Calculations on SnGeS2 (Pm) with r2SCAN+rVV10 yield a cell volume V (4 atoms) of 93.08 Å³.
Calculations on MoZrHfSi₂ (Cmmm, #65) with r²SCAN yield a cell volume V of 337.1 Å³ and a number of atoms in the cell of 20.
Calculations on NbInP₂I₂ (P2/m, #10) with PBE+D3(BJ) yield a cell volume V (Z = 1) of 155.2 Å³.
Calculations on SnGeO₂S₂ (Cmmm, #65) with SevenNet-0 (machine-learned potential) yield a cell volume V of 194.8 Å³ and a number of atoms in the cell of 12.
Calculations on Γ phase (Zn₉Fe₄) with r²SCAN yield a cell volume V of 700.4 Å³ and a number of atoms in the cell of 52.
Calculations on NiRh₂W (I4/mmm, #139) with GGA-PBEsol yield a cell volume V of 105.8 Å³ and a number of formula units Z of 2.
Calculations on Ge₂SnClF₇ (Cm, #8) with r2SCAN+rVV10 yield a cell volume V (22 atoms) of 371.9 Å³.
With GGA-PBEsol, we obtain for VRh4Pt4 (I4/mmm) a cell volume V (18 atoms) of 252.4 Å³ and a volume per atom of 14.02 Å³.
Calculations on ZrHf₂Mg (P4mm, #99) with PET-OMAD-S (machine-learned potential) yield a cell volume V (Z = 1) of 87.51 Å³.
Calculations on roterbärite (BiPdCuSe₃) with r2SCAN+D3(BJ)-ATM yield a cell volume V (Z = 4) of 543.2 Å³.
Calculations on LaH₃ (Pm3̄m, #221) with HSE yield a cell volume V (4 atoms) of 98.96 Å³ and a volume per atom of 24.74 Å³.
With HSE, we obtain for BiScO₄ (Cmmm, #65) a cell volume V (Z = 2) of 152.8 Å³.
With GGA-PBEsol, we obtain for W₃Nb (P4/mmm, #123) a cell volume V (4 atoms) of 64.16 Å³.
With GGA-PBEsol, we obtain for AlIn₇As₈ (Amm2, #38) a cell volume V of 879.2 Å³ and a number of formula units Z of 2.
Calculations on 2H-SnS2 (P-3m1) with r2SCAN+rVV10 yield a cell volume V of 69.10 Å³ and a number of formula units Z of 1.
Calculations on NiTeO3 (R-3) with r2SCAN+U yield a cell volume V (hexagonal axes) of 455.7 Å³, a number of atoms in the cell of 30 and a volume per atom of 15.19 Å³.